Ag₂CdSiSeS₃ (Cm, monoclinic) by r²SCAN → V/N 23.0 Å³ per atom
film of tungsten (110) on hafnium oxide (001) (tetragonal zirconia type) by r2SCAN+rVV10 with HSE06 band edges → Schottky barrier to the conduction band 2.10 eV
CaMgCu₁₀ intermetallic (Pmmm, orthorhombic) by r²SCAN → abs(C_Q) for Mg 8.12 MHz, highest Mg NQR frequency 2.44 MHz
Mg₂OSe (Pmmn, orthorhombic) by r²SCAN → 2p orbital population per O atom (occupied states) 5.5, mean energy of the filled oxygen 2p states measured from the valence band edge -3.59 eV, 4p orbital population per Se atom (occupied states) 5.4, mean energy of the filled selenium 4p states measured from the valence band edge -2.03 eV
ordered Ga₀.₅Al₀.₅N (Pmc2₁, orthorhombic), (100) facet, outermost layer GaN, subsurface AlN and, on the other side, outermost layer AlN, subsurface GaN by r²SCAN → average surface energy 2.23 J/m^2, filled surface-state position with respect to the VB maximum 0.14 eV, energy separation of unfilled surface states below the conduction-band bottom 0.36 eV, directionally averaged mean tensile surface stress f -0.9 N/m
lanthanum platinum silicide La₂PtSi₃ (P6/mmm, hexagonal) by r²SCAN → absorption cross section per particle volume (C_abs/V) for a small sphere immersed in water, 400 to 700 nm 13 μm²/μm³, absorption cross section per particle volume (C_abs/V) for a small sphere immersed in water, 700 to 1350 nm 5.3 μm²/μm³
Hf2Al (P63/mmc) by AM05 → D(E) averaged from about 0.2 eV below to about 0.2 eV above E_F 0.841 states/eV per atom
zirconium chromium boride Zr₂CrB₆ (P6/mmm, hexagonal) by r²SCAN → elastic constant C11 573 GPa, elastic constant C12 61.3 GPa, elastic constant C13 101 GPa, elastic constant C33 412 GPa, elastic constant C44 203 GPa
Mg4CdO5 (I4/m), on the lattice of Mg4ZnO5 by r²SCAN → mean nearest-neighbor separation 2.011 angstrom, mean distance d_avg of the 6 nearest atoms from the Cd site 2.204 angstrom
tantalum gallium silicide Ta₅Ga₂Si (I4/mcm, tetragonal), partner: MgO(001) by r2SCAN+rVV10 → W_adh with MgO(001) (DFT, r²SCAN+rVV10) 1.11 J/m^2
nickel gallium oxide Ni₂GaO₄ (Fd-3m, cubic), (210) facet by r²SCAN → E_surf 1.62 J/m^2
cesium neptunium gold antimonide CsNpAu₂Sb₂ (P-3m1, trigonal) by r2SCAN+rVV10 → Np-site μ_spin magnitude (incl. SOC) 3.70 μ_B, net spin moment with SOC 3.93 μB per formula unit
La₃PdCu₂In₃ intermetallic (P-62m, hexagonal) by r²SCAN → V/N 23.9 Å³ per atom
post-perovskite MgSiO₃ by GGA-PBEsol → formation energy -2.70 eV per atom [observed: MgSiO3 (enstatite, Pbca): formation enthalpy -1545.6 kJ/mol (298 K, assessed for consistency with phase equilibria)]
thallium magnesium protactinium selenide Tl₃Mg₂PaSe₆ (C2/m, monoclinic) by r2SCAN+rVV10 → principal component of the electric field gradient at the magnesium site 0.055 ×10²¹ V/m², asymmetry parameter of the electric field gradient at Mg 0.74, abs(C_Q) for Mg 0.263 MHz, highest Mg NQR frequency 0.073 MHz, principal component of the electric field gradient at the protactinium site 3.22 ×10²¹ V/m², asymmetry parameter of the electric field gradient at Pa 0.18
W₂RhIr₅ intermetallic (Amm2, orthorhombic) by r²SCAN → V/N 14.4 Å³ per atom
Si₂Sb₂TeSe₅ (P1, triclinic) by r2SCAN+D3(BJ) → lowest ω_opt(Γ) (< 0 if imaginary) 39.53 cm⁻¹
aluminum phosphide (110) [F-43m]/AlGaN₂ (100) [Pmc2₁] [wurtzite (11-20)] heterointerface by r2SCAN+rVV10 with HSE06 band edges → valence band offset of AlP with respect to AlGaN₂ 1.07 eV, conduction band offset of AlP with respect to AlGaN₂ -1.06 eV
MnNi6Ir (P4/mmm) by r²SCAN → net magnetization 1.25 T, spin polarisation P(E_F) -65 %
silver magnesium gallium telluride AgMgGaTe₃ (Cm, monoclinic), n-type conduction by r2SCAN+SOC (remark: The undoped crystal's own electrons and holes change the coefficient by 10 μV/K or more up to 10¹⁸ per cm³ at 600 K and up to 10¹⁹ at 900 K, and the second set's often at heavier doping and lower temperature too. Those values hang on the gap, and on giving electrons and holes the same relaxation time. r2SCAN usually makes a gap too narrow. HSE06 gives these bands a gap of 0.97 eV) → maximum PF/τ at 300 K with a Seebeck coefficient of at least 100 μV/K in magnitude 6.8 ×10¹⁰ W/(m K² s)
NaVSi2O6 (C2/c) by r2SCAN+U and HSE06 → ε(0) 7.8
cesium ruthenium oxide Cs₂RuO₄ (Pnma, orthorhombic), neutral oxygen vacancy (VO), O-rich by r²SCAN → formation energy 2.03 eV
Ta₄Mo₃Pt intermetallic (Pmmm, orthorhombic) by r²SCAN → real part of the dielectric function at 633 nm -1.7, imaginary permittivity ε″ at 633 nm 37
potassium sodium lithium arsenide KNaLiAs (R3m, rhombohedral) by HSE06 → theoretical lowest direct bandgap 0.80 eV